Calculated properties

CdZnTe2 [P3m1] was studied in SevenNet-l3i5 (machine-learned potential), where its unit cell volume equals 132.1 Å³ and its number of formula units Z equals 1.

Within PBEsol, Hg2SSe [P3m1] is found to have a unit cell volume of 109.0 Å³, a number of formula units Z of 1 and a volume per atom of 27.25 Å³.

Ni5Te4 [Pmm2] was studied in r2SCAN, where its unit cell volume equals 171.8 Å³, its number of formula units Z equals 1 and its volume per atom equals 19.09 Å³.

In2GaAlN4 [I-4] was studied in r2SCAN, where its unit cell volume equals 208.7 Å³ and its number of formula units Z equals 2.

Within PBE+D3(BJ), Hf2TiS3Se3 [P3m1] is found to have a unit cell volume of 195.6 Å³ and a number of atoms in the cell of 9.

Within r2SCAN, Mn3CuN (manganese copper nitride) [P-4m2] is found to have a unit cell volume of 60.38 Å³ and a number of atoms in the cell of 5.

Within r2SCAN, CdIn2GeAs4 [I-42m] is found to have a unit cell volume of 429.8 Å³, a number of atoms in the cell of 16 and a volume per atom of 26.86 Å³.

Al2MoTe4 [C2/m] was studied in r2SCAN+rVV10, where its unit cell volume equals 2787 Å³ and its number of atoms in the cell equals 84.

Within optB88-vdW, W2TiSi2C5 [P3m1] is found to have a unit cell volume (Z = 1) of 120.9 Å³.

Within HSE06, ZrV3C4 [Pm-3m] is found to have a unit cell volume (8 atoms) of 78.13 Å³.

Within r2SCAN, Pd4Cu3Au2 [C2/m] is found to have a unit cell volume (18 atoms) of 259.9 Å³.

Within r2SCAN, Ba2MoN2 [R-3] is found to have a unit cell volume (hexagonal axes) of 2724 Å³ and a number of formula units Z of 18.

Ta2PdAuAl2 [C2/m] was studied in r2SCAN+rVV10, where its unit cell volume equals 188.5 Å³ and its number of atoms in the cell equals 12.

Within r2SCAN+rVV10, C7H12N2O6 [P21] is found to have a unit cell volume (Z = 2) of 471.4 Å³.

FeO (iron(II) oxide) [I-4m2] was studied in r2SCAN+U, where its unit cell volume (4 atoms) equals 47.92 Å³.

Within LDA, PbSiAs2 [I-42d] is found to have a unit cell volume of 385.4 Å³ and a number of atoms in the cell of 16.

Within GFN1-xTB (tight binding), Ga2PAs [Cm] is found to have a unit cell volume of 185.2 Å³, a number of formula units Z of 2 and a volume per atom of 23.16 Å³.

Within PBEsol, FeCo2Pt [Pmmm] is found to have a unit cell volume (Z = 1) of 47.64 Å³.

Cs2LiVSe4 [Fddd] was studied in r2SCAN+rVV10, where its unit cell volume (Z = 8) equals 2086 Å³.

Within TPSSh, Hg2ZnSSe2 [Cm] is found to have a unit cell volume of 315.0 Å³, a number of formula units Z of 2 and a volume per atom of 26.25 Å³.

InC4O2F2 [P-1] was studied in rev-vdW-DF2, where its unit cell volume equals 234.2 Å³, its number of atoms in the cell equals 18 and its volume per atom equals 13.01 Å³.

Within PET-MAD-S 1.6 (machine-learned potential), CsKP3 [Fmmm] is found to have a unit cell volume of 1306 Å³ and a number of atoms in the cell of 40.

Y15Bi4Mg5AsSe15 [Pmm2] was studied in r2SCAN+rVV10, where its unit cell volume equals 988.0 Å³ and its number of atoms in the cell equals 40.

CuV8O20 [Amm2] was studied in r2SCAN, where its unit cell volume (58 atoms) equals 726.7 Å³ and its volume per atom equals 12.53 Å³.